{"formula": "ordered RuGa0.25Al0.75", "sg": "Pmmm, No. 47", "xc": "r2SCAN", "ρ × λ (worst axis) [×10⁻¹⁶ Ω m²]": 7.82}
{"formula": "fcc Co (100)/CoAl2O4 (100) stack", "xc": "r2SCAN+rVV10", "remark": "this method failed a lab check: work of separation", "W_sep [J/m2]": 2.04}